Computed values

Q: What does PBEsol give for Co3Pt8 (#12)?
A: The total magnetic moment is 8.47 μB/formula unit.

Q: What does r2SCAN give for Y4B5C4 (#71)?
A: The M_tot per f.u. is 0.00 μB.

Q: What does r2SCAN give for Ba2Yb(BO3)2Cl (#11)?
A: The net moment per formula unit is 1.00 μB.

Task: estimate the r²SCAN+U result for CaFeF6 (#2) (remark: the magnetic order is undecided).
Answer: total spin moment 4.0 μB/formula unit

Task: estimate the r²SCAN+rVV10 result for ZrSeS (P21/m).
Answer: magnetic moment per formula unit 0.00 μB

Task: estimate the PBEsol result for V3Mn3Sn2 (#187) (remark: another spin order may be lower).
Answer: magnetic moment 3.60 μB/formula unit

Q: What does r2SCAN give for AgAlZrS4 (#74)?
A: The total spin moment is 0.00 μB per formula unit.

Task: estimate the PBE result for copper nickel tin sulfide (#82).
Answer: net moment 0.00 μB/formula unit

Q: What does r²SCAN+U give for CsCuZnF6 (#8)?
A: The total spin moment is 0.00 μB per formula unit.

Task: estimate the r2SCAN result for NiPb2 (P42/mnm).
Answer: total magnetic moment 0.00 μB/formula unit

Task: estimate the r²SCAN+rVV10 result for tantalum dioxyfluoride (#63).
Answer: total magnetic moment 0.00 μB per formula unit

Q: What does r2SCAN give for Na2Co2GeO6 (#12)?
A: The magnetic moment is 0.00 μB per formula unit.

Task: estimate the optB86b-vdW result for SnGe2As3 (#12).
Answer: magnetic moment 0.00 μB per formula unit

Task: estimate the r2SCAN result for BiSn4V15O48 (#1).
Answer: net moment 0.00 μB/formula unit

Q: What does r2SCAN give for Y8RhPd8Bi7 (#216)?
A: The magnetic moment is 0.00 μB/formula unit.

Task: estimate the r²SCAN+rVV10 result for TiGe2F8 (Pc).
Answer: magnetic moment per formula unit 0.00 μB